| Crystal | Symmetry | Case | Theory | D(E) averaged from about 0.2 eV below to about 0.2 eV above E<sub>F</sub> [states/eV per atom] | Energy relative to the unstrained structure [meV atom⁻¹] | Mean in-plane stress σ<sub>∥</sub> (positive = tensile) [GPa] |
|---|---|---|---|---|---|---|
| trigonal In<sub>2</sub>AlAs<sub>2</sub>Sb | P-3m1 | (0001)-plane biaxial strain: -1.5% | PBEsol | 0.454 | 2.905 | -1.296 |